{"formula": "InPt6Ta", "sg": "P4/mmm", "xc": "DFT-r2SCAN", "energy above the convex hull [meV atom⁻¹]": 0.0, "cohesive energy per atom [eV per atom]": 6.21, "DOS at EF [per eV per atom]": 0.14, "Sommerfeld constant without mass enhancement [mJ/(mol K²)]": 2.64, "theoretical density [g/cm^3]": 19.13, "heat of formation with spin-orbit effects included [eV per atom]": -0.630}
{"formula": "PuAg2K3Br9", "sg": "C2/m", "xc": "r²SCAN+U", "energy above the convex hull [meV atom⁻¹]": 53, "DOS at EF [per eV per atom]": 0.39, "Sommerfeld constant without mass enhancement [mJ/(mol K²)]": 13.8, "theoretical density [g/cm^3]": 4.29, "DOS at the Fermi level (SOC included) [per eV per atom]": 0.39}
{"formula": "Au2ZrY", "sg": "Amm2", "xc": "DFT-r2SCAN", "energy above the convex hull [meV atom⁻¹]": 50, "cohesive energy per atom [eV per atom]": 4.89, "DOS at EF [per eV per atom]": 0.71, "Sommerfeld constant without mass enhancement [mJ/(mol K²)]": 6.68, "theoretical density [g/cm^3]": 10.85, "heat of formation with spin-orbit effects included [eV per atom]": -0.775}
{"formula": "Y5IrS4", "sg": "I4/mmm", "xc": "DFT-r2SCAN", "energy above the convex hull [meV atom⁻¹]": 44, "cohesive energy per atom [eV per atom]": 5.91, "DOS at EF [per eV per atom]": 0.44, "Sommerfeld constant without mass enhancement [mJ/(mol K²)]": 10.3, "theoretical density [g/cm^3]": 5.82, "heat of formation with spin-orbit effects included [eV per atom]": -1.948}
{"formula": "Zn2Zr6Hf", "sg": "P-1", "xc": "DFT-r2SCAN", "energy above the convex hull [meV atom⁻¹]": 113, "cohesive energy per atom [eV per atom]": 4.87, "DOS at EF [per eV per atom]": 1.02, "Sommerfeld constant without mass enhancement [mJ/(mol K²)]": 21.60, "theoretical density [g/cm^3]": 7.57, "heat of formation with spin-orbit effects included [eV per atom]": -0.042}
{"formula": "Zn2Ir4FeTi", "sg": "P4/mmm", "xc": "DFT-r2SCAN", "energy above the convex hull [meV atom⁻¹]": 0.0, "cohesive energy per atom [eV per atom]": 5.62, "DOS at EF [per eV per atom]": 0.18, "Sommerfeld constant without mass enhancement [mJ/(mol K²)]": 3.28, "theoretical density [g/cm^3]": 15.15, "heat of formation with spin-orbit effects included [eV per atom]": -0.506}
{"formula": "In2Pd3Mg", "sg": "P-3m1", "xc": "DFT-r2SCAN", "energy above the convex hull [meV atom⁻¹]": 0.0, "cohesive energy per atom [eV per atom]": 3.80, "DOS at EF [per eV per atom]": 0.33, "Sommerfeld constant without mass enhancement [mJ/(mol K²)]": 4.68, "theoretical density [g/cm^3]": 9.39}
{"formula": "Zn2AgMg2", "sg": "C2/c", "xc": "DFT-r2SCAN", "energy above the convex hull [meV atom⁻¹]": 74, "cohesive energy per atom [eV per atom]": 1.96, "DOS at EF [per eV per atom]": 0.26, "Sommerfeld constant without mass enhancement [mJ/(mol K²)]": 3.05, "theoretical density [g/cm^3]": 5.46}
{"formula": "Sc2Y3Ge3", "sg": "P63/mcm", "xc": "DFT-r2SCAN", "energy above the convex hull [meV atom⁻¹]": 2, "cohesive energy per atom [eV per atom]": 4.93, "DOS at EF [per eV per atom]": 0.48, "Sommerfeld constant without mass enhancement [mJ/(mol K²)]": 9.04, "theoretical density [g/cm^3]": 5.19}
{"formula": "BiSn", "sg": "P4/nmm", "xc": "r²SCAN+rVV10", "energy above the convex hull [meV atom⁻¹]": 86, "cohesive energy per atom [eV per atom]": 2.92, "DOS at EF [per eV per atom]": 0.37, "Sommerfeld constant without mass enhancement [mJ/(mol K²)]": 1.74, "theoretical density [g/cm^3]": 8.77, "heat of formation with spin-orbit effects included [eV per atom]": 0.111}
{"formula": "Au4AgPd5", "sg": "P4/mmm", "xc": "DFT-r2SCAN", "energy above the convex hull [meV atom⁻¹]": 20, "cohesive energy per atom [eV per atom]": 3.79, "DOS at EF [per eV per atom]": 0.46, "Sommerfeld constant without mass enhancement [mJ/(mol K²)]": 10.8, "theoretical density [g/cm^3]": 14.7, "heat of formation with spin-orbit effects included [eV per atom]": -0.097}
{"formula": "Ag2Mg3Y2", "sg": "C2/m", "xc": "DFT-r2SCAN", "energy above the convex hull [meV atom⁻¹]": 55, "cohesive energy per atom [eV per atom]": 2.93, "DOS at EF [per eV per atom]": 0.69, "Sommerfeld constant without mass enhancement [mJ/(mol K²)]": 11.41, "theoretical density [g/cm^3]": 4.64}